DFT results

monoclinic CoVO₄ (P2/c, #13) / r²SCAN+U / average volume per atom 9.0 A^3/atom
tetragonal SrPb₃Se₄ (I4/mmm, #139) / r²SCAN shifted to the HSE06 gap with spin–orbit coupling / theoretical absorption threshold measured from the band-gap energy 0.12 eV / E_onset (direct absorption, α = 10/μm) 1.32 eV / direct-transition absorption coefficient α(589 nm) 30 per μm / ideal solar cell efficiency for a 0.5 μm thick absorber with direct absorption only 7.2 %
tetragonal PrBi₂O₄Br (P4/mmm, #123) / r²SCAN shifted to the HSE06 gap / index of refraction at 589 nm for light polarized perpendicular to the c-axis 2.43 / c-axis refractive index at 589 nm 2.29
Ba8Rh2Pt (C2/m) / r²SCAN+rVV10 / formation enthalpy -0.28 eV per atom
tetragonal La₂Ir₃AgSn₄ (P4̄m2, #115) / DFT (r2SCAN) / distance between the nearest iridium and tin atoms 2.58 Å / distance between the nearest silver and tin atoms 2.70 Å / distance between the nearest lanthanum and iridium atoms 3.46 Å
monoclinic Y₂Zr₃Rh₂ (C2/m, #12) / DFT (r2SCAN) / density of states at the Fermi level 0.95 per eV per atom
tetragonal CdSiN₂ (I4̄2d, #122) / DFT (r2SCAN) / r²SCAN energy gap without spin-orbit interaction 2.18 eV
orthorhombic Cu₄AuGa (Pmmn, #59) / DFT (r2SCAN) / average volume per atom 13.0 A^3/atom